Computed values

Compound	Symmetry	Case	Functional	Remark	Result
Pb₈Te	I4/mmm	-	DFT (r2SCAN)	-	theoretical density 10.56 g cm⁻³; E_compound − E_competing phases 105 meV atom⁻¹; E_coh 2.76 eV/atom; density of states at the Fermi level 0.53 per eV per atom
TlCu4F7	Immm	-	DFT (r2SCAN)	-	magnetic moment 0.17 μ_B/atom
RhAsSe	P213	-	DFT (r2SCAN)	-	electron occupation of the 4d subshell per rhodium atom 8.2; centre of gravity of the occupied Rh 4d states with respect to the top of the valence band -2.49 eV; electron occupation of the 4s subshell per arsenic atom 1.7; centre of gravity of the occupied As 4s states with respect to the top of the valence band -10.68 eV; electron occupation of the 4p subshell per arsenic atom 3.2; centre of gravity of the occupied As 4p states with respect to the top of the valence band -3.29 eV
Mg₅Se₂STe₂	Cm	-	PET-MAD-S 1.6 (machine-learned potential)	-	bulk modulus B 44 GPa
ZrIr₂Ge	Cmcm	-	DFT (r2SCAN)	-	mean Bader atomic volume of iridium 19.8 Å^3; mean Bader atomic volume of zirconium 12.7 Å^3; mean Bader atomic volume of germanium 12.6 Å^3
In₅AgTe₈	P4̄2m	-	r2SCAN+rVV10	-	maximum phonon frequency 191 1/cm; average phonon frequency 104 1/cm; Debye temperature from the mean lattice vibrational frequency 200 K; largest phonon DOS gap 8 1/cm; zero-point energy 19.4 meV atom⁻¹; specific heat at constant volume at 298 K 0.200 J g⁻¹ K⁻¹
Cu₃Ho₂RbS₅	Cmcm	-	DFT (r2SCAN)	4f levels left out	E above hull 0.0 meV atom⁻¹; theoretical density 5.70 g cm⁻³
Im-3m Mo(111) on R-3m Bi2Te2Se(0001)	-	-	r2SCAN+rVV10	-	d_min (film–substrate) 2.79 Å
Cu₃BiCs₂F₁₂	R3̄m	-	DFT (r2SCAN)	-	magnetic moment 0.22 μ_B/atom
Tl2Co3F8	C2/m	-	r2SCAN+U+rVV10	-	Co–F nearest-neighbor distance 2.02 Å; Tl–F nearest-neighbor distance 2.53 Å
Pt₄Cr	P1̄	-1.2% biaxial strain in the (100) plane	MGGAC	-	magnetic moment 0.00 μ_B/atom
In₂AuSrGe	I4mm	-	DFT (r2SCAN)	-	ρ (I ∥ a) at room temperature 14 micro-ohm cm; resistivity ρc at room temperature 47 micro-ohm cm